Calculated properties

compound, symmetry, theory, F_vib(50 K) [meV per atom], F_vib(100 K) [meV per atom], F_vib(200 K) [meV per atom], F_vib(298 K) [meV per atom], F_vib(600 K) [meV per atom], F_vib(1000 K) [meV per atom]
hexagonal Eu₄OBr₆, P6₃mc, r2SCAN+rVV10, 20, 13, -16, -56, -224, -507